Simulation summary

formula	space group	functional	result
Mo₂Pd₅Pt₅	C2/m, monoclinic	r2SCAN	plasma frequency 2.72 eV; √⟨v_F²⟩ 2.25 ×10⁵ m/s; resistivity–mean free path product (ρλ) 17.2 ×10⁻¹⁶ Ω m²; lowest free-carrier plasma energy 2.47 eV; largest principal value of ω_p 2.91 eV; resistivity–mean free path product along the best axis 15.3 ×10⁻¹⁶ Ω m²
Cr₅B₂P	I4/mcm, tetragonal	r2SCAN	plasma frequency 2.81 eV; √⟨v_F²⟩ 2.18 ×10⁵ m/s; resistivity–mean free path product (ρλ) 14.8 ×10⁻¹⁶ Ω m²; lowest free-carrier plasma energy 2.70 eV; largest principal value of ω_p 2.86 eV; resistivity–mean free path product along the best axis 14.4 ×10⁻¹⁶ Ω m²
ZrCo4Pt	F-43m	r2SCAN	plasma frequency 3.43 eV; √⟨v_F²⟩ 2.28 ×10⁵ m/s; resistivity–mean free path product (ρλ) 13.1 ×10⁻¹⁶ Ω m²; degree of transport spin polarisation 62 %
LiIrIn2	Fm-3m	r2SCAN	plasma frequency 7.10 eV; √⟨v_F²⟩ 9.68 ×10⁵ m/s; resistivity–mean free path product (ρλ) 9.72 ×10⁻¹⁶ Ω m²
In₅Sb	Amm2, orthorhombic	r2SCAN	plasma frequency 6.32 eV; √⟨v_F²⟩ 10.6 ×10⁵ m/s; resistivity–mean free path product (ρλ) 13.7 ×10⁻¹⁶ Ω m²; lowest free-carrier plasma energy 5.28 eV; largest principal value of ω_p 7.27 eV; resistivity–mean free path product along the best axis 10.9 ×10⁻¹⁶ Ω m²
V₂W₃Mo₂	C2/m, monoclinic	r2SCAN	plasma frequency 6.40 eV; √⟨v_F²⟩ 7.25 ×10⁵ m/s; resistivity–mean free path product (ρλ) 9.25 ×10⁻¹⁶ Ω m²; lowest free-carrier plasma energy 5.92 eV; largest principal value of ω_p 6.74 eV; resistivity–mean free path product along the best axis 8.73 ×10⁻¹⁶ Ω m²
MgMnAu₂	P4/mmm, tetragonal	r2SCAN	plasma frequency 6.21 eV; √⟨v_F²⟩ 9.23 ×10⁵ m/s; resistivity–mean free path product (ρλ) 12.2 ×10⁻¹⁶ Ω m²; lowest free-carrier plasma energy 5.94 eV; largest principal value of ω_p 6.35 eV; resistivity–mean free path product along the best axis 12.0 ×10⁻¹⁶ Ω m²
MgPd₇Sb₂	I4/mmm, tetragonal	r2SCAN	plasma frequency 4.82 eV; √⟨v_F²⟩ 7.45 ×10⁵ m/s; resistivity–mean free path product (ρλ) 16.9 ×10⁻¹⁶ Ω m²; lowest free-carrier plasma energy 4.64 eV; largest principal value of ω_p 5.17 eV; resistivity–mean free path product along the best axis 15.1 ×10⁻¹⁶ Ω m²
Zr₂MnZn₆	P3̄m1, trigonal	r2SCAN	plasma frequency 2.55 eV; √⟨v_F²⟩ 2.84 ×10⁵ m/s; resistivity–mean free path product (ρλ) 23.5 ×10⁻¹⁶ Ω m²; lowest free-carrier plasma energy 2.10 eV; largest principal value of ω_p 2.75 eV; resistivity–mean free path product along the best axis 20.8 ×10⁻¹⁶ Ω m²
Sn₂PO₄	C2, monoclinic	r2SCAN+rVV10	plasma frequency 3.91 eV; √⟨v_F²⟩ 12.5 ×10⁵ m/s; resistivity–mean free path product (ρλ) 40.2 ×10⁻¹⁶ Ω m²; lowest free-carrier plasma energy 0.35 eV; largest principal value of ω_p 6.75 eV; resistivity–mean free path product along the best axis 13.5 ×10⁻¹⁶ Ω m²
ScTiPd4	Cmcm	r2SCAN	plasma frequency 3.26 eV; √⟨v_F²⟩ 3.49 ×10⁵ m/s; resistivity–mean free path product (ρλ) 17.4 ×10⁻¹⁶ Ω m²; lowest free-carrier plasma energy 2.23 eV; largest principal value of ω_p 4.30 eV; resistivity–mean free path product along the best axis 10.4 ×10⁻¹⁶ Ω m²
PtCuGa	C2/m, monoclinic	r2SCAN	plasma frequency 6.28 eV; √⟨v_F²⟩ 8.86 ×10⁵ m/s; resistivity–mean free path product (ρλ) 11.6 ×10⁻¹⁶ Ω m²; lowest free-carrier plasma energy 5.64 eV; largest principal value of ω_p 6.89 eV; resistivity–mean free path product along the best axis 10.4 ×10⁻¹⁶ Ω m²
MgAgAu	Imm2, orthorhombic	r2SCAN	plasma frequency 8.24 eV; √⟨v_F²⟩ 12.5 ×10⁵ m/s; resistivity–mean free path product (ρλ) 9.28 ×10⁻¹⁶ Ω m²; lowest free-carrier plasma energy 7.98 eV; largest principal value of ω_p 8.54 eV; resistivity–mean free path product along the best axis 8.66 ×10⁻¹⁶ Ω m²
NiRh₂Pt₅	Fmmm, orthorhombic	r2SCAN	plasma frequency 5.66 eV; √⟨v_F²⟩ 4.10 ×10⁵ m/s; resistivity–mean free path product (ρλ) 7.27 ×10⁻¹⁶ Ω m²; lowest free-carrier plasma energy 5.39 eV; largest principal value of ω_p 5.91 eV; resistivity–mean free path product along the best axis 6.67 ×10⁻¹⁶ Ω m²
Ba2CaIn3Sn4	P-4m2	r2SCAN	plasma frequency 3.63 eV; √⟨v_F²⟩ 5.74 ×10⁵ m/s; resistivity–mean free path product (ρλ) 23.5 ×10⁻¹⁶ Ω m²; lowest free-carrier plasma energy 3.45 eV; largest principal value of ω_p 3.71 eV; resistivity–mean free path product along the best axis 21.5 ×10⁻¹⁶ Ω m²
SnNb6S8	P-3	r2SCAN	plasma frequency 2.05 eV; √⟨v_F²⟩ 4.44 ×10⁵ m/s; resistivity–mean free path product (ρλ) 55.0 ×10⁻¹⁶ Ω m²; lowest free-carrier plasma energy 0.55 eV; largest principal value of ω_p 3.46 eV; resistivity–mean free path product along the best axis 19.5 ×10⁻¹⁶ Ω m²
La₆SeBr₈	R3̄, rhombohedral	r2SCAN+rVV10	plasma frequency 3.08 eV; √⟨v_F²⟩ 4.64 ×10⁵ m/s; resistivity–mean free path product (ρλ) 26.1 ×10⁻¹⁶ Ω m²; lowest free-carrier plasma energy 0.27 eV; largest principal value of ω_p 3.77 eV; resistivity–mean free path product along the best axis 17.5 ×10⁻¹⁶ Ω m²
Y₂RhSi	Amm2, orthorhombic	r2SCAN	plasma frequency 2.91 eV; √⟨v_F²⟩ 3.56 ×10⁵ m/s; resistivity–mean free path product (ρλ) 22.5 ×10⁻¹⁶ Ω m²; lowest free-carrier plasma energy 2.09 eV; largest principal value of ω_p 3.39 eV; resistivity–mean free path product along the best axis 18.5 ×10⁻¹⁶ Ω m²
CaAgAu₄	F4̄3m, cubic	r2SCAN	plasma frequency 5.01 eV; √⟨v_F²⟩ 8.42 ×10⁵ m/s; resistivity–mean free path product (ρλ) 17.5 ×10⁻¹⁶ Ω m²
Ca3IrZn2	Pnma	r2SCAN	plasma frequency 2.35 eV; √⟨v_F²⟩ 3.03 ×10⁵ m/s; resistivity–mean free path product (ρλ) 29.0 ×10⁻¹⁶ Ω m²; lowest free-carrier plasma energy 1.78 eV; largest principal value of ω_p 3.12 eV; resistivity–mean free path product along the best axis 18.0 ×10⁻¹⁶ Ω m²
CrN	P-6m2	r2SCAN	plasma frequency 2.82 eV; √⟨v_F²⟩ 2.67 ×10⁵ m/s; resistivity–mean free path product (ρλ) 17.1 ×10⁻¹⁶ Ω m²; lowest free-carrier plasma energy 2.05 eV; largest principal value of ω_p 3.92 eV; resistivity–mean free path product along the best axis 9.50 ×10⁻¹⁶ Ω m²
Ba3Rh4Zn2	C2/m	r2SCAN	plasma frequency 2.02 eV; √⟨v_F²⟩ 3.44 ×10⁵ m/s; resistivity–mean free path product (ρλ) 44.7 ×10⁻¹⁶ Ω m²; lowest free-carrier plasma energy 1.60 eV; largest principal value of ω_p 2.54 eV; resistivity–mean free path product along the best axis 27.5 ×10⁻¹⁶ Ω m²
ScAg₃Au₁₂	P4/mmm, tetragonal	r2SCAN	plasma frequency 5.79 eV; √⟨v_F²⟩ 8.08 ×10⁵ m/s; resistivity–mean free path product (ρλ) 12.5 ×10⁻¹⁶ Ω m²; lowest free-carrier plasma energy 5.02 eV; largest principal value of ω_p 6.14 eV; resistivity–mean free path product along the best axis 11.5 ×10⁻¹⁶ Ω m²
AmOCl (americium(III) oxychloride)	P4/nmm, tetragonal	r2SCAN	plasma frequency 0.52 eV; √⟨v_F²⟩ 0.83 ×10⁵ m/s; resistivity–mean free path product (ρλ) 164 ×10⁻¹⁶ Ω m²; lowest free-carrier plasma energy 0.16 eV; largest principal value of ω_p 0.63 eV; resistivity–mean free path product along the best axis 115 ×10⁻¹⁶ Ω m²
HoRuGe	Pnma, orthorhombic	r2SCAN	plasma frequency 3.00 eV; √⟨v_F²⟩ 2.85 ×10⁵ m/s; resistivity–mean free path product (ρλ) 16.9 ×10⁻¹⁶ Ω m²; lowest free-carrier plasma energy 2.19 eV; largest principal value of ω_p 3.75 eV; resistivity–mean free path product along the best axis 11.8 ×10⁻¹⁶ Ω m²
CaScMg₂Au₄	R3̄m, rhombohedral	r2SCAN	plasma frequency 5.63 eV; √⟨v_F²⟩ 6.92 ×10⁵ m/s; resistivity–mean free path product (ρλ) 11.8 ×10⁻¹⁶ Ω m²; lowest free-carrier plasma energy 5.01 eV; largest principal value of ω_p 5.91 eV; resistivity–mean free path product along the best axis 10.7 ×10⁻¹⁶ Ω m²
Ru₂Zn₆Ge	C2/m, monoclinic	r2SCAN	plasma frequency 4.33 eV; √⟨v_F²⟩ 5.02 ×10⁵ m/s; resistivity–mean free path product (ρλ) 14.7 ×10⁻¹⁶ Ω m²; lowest free-carrier plasma energy 2.71 eV; largest principal value of ω_p 5.90 eV; resistivity–mean free path product along the best axis 8.61 ×10⁻¹⁶ Ω m²
Sc6OsTe2	P-62m	r2SCAN	plasma frequency 1.75 eV; √⟨v_F²⟩ 1.81 ×10⁵ m/s; resistivity–mean free path product (ρλ) 32.3 ×10⁻¹⁶ Ω m²; lowest free-carrier plasma energy 1.57 eV; largest principal value of ω_p 2.08 eV; resistivity–mean free path product along the best axis 23.9 ×10⁻¹⁶ Ω m²
Hf₂TiInC	P4/mmm, tetragonal	r2SCAN	plasma frequency 3.03 eV; √⟨v_F²⟩ 3.23 ×10⁵ m/s; resistivity–mean free path product (ρλ) 18.4 ×10⁻¹⁶ Ω m²; lowest free-carrier plasma energy 2.98 eV; largest principal value of ω_p 3.13 eV; resistivity–mean free path product along the best axis 16.7 ×10⁻¹⁶ Ω m²
Ba2IrGa7	P-4m2	r2SCAN	plasma frequency 3.73 eV; √⟨v_F²⟩ 5.62 ×10⁵ m/s; resistivity–mean free path product (ρλ) 21.9 ×10⁻¹⁶ Ω m²; lowest free-carrier plasma energy 2.61 eV; largest principal value of ω_p 4.18 eV; resistivity–mean free path product along the best axis 18.2 ×10⁻¹⁶ Ω m²
NiGa₂	Fm3̄m, cubic	r2SCAN	plasma frequency 8.56 eV; √⟨v_F²⟩ 10.4 ×10⁵ m/s; resistivity–mean free path product (ρλ) 7.04 ×10⁻¹⁶ Ω m²
CaLa₂ScBi₄	P2/m, monoclinic	r2SCAN+rVV10	plasma frequency 2.58 eV; √⟨v_F²⟩ 4.29 ×10⁵ m/s; resistivity–mean free path product (ρλ) 34.8 ×10⁻¹⁶ Ω m²; lowest free-carrier plasma energy 2.30 eV; largest principal value of ω_p 2.78 eV; resistivity–mean free path product along the best axis 30.1 ×10⁻¹⁶ Ω m²